{"formula": "ceria (cerium(IV) oxide)", "sg": "#225", "xc": "MACE-MPA-0+D3(BJ) (machine-learned potential)", "unit cell volume [Å³]": 160.1, "number of formula units Z": 4}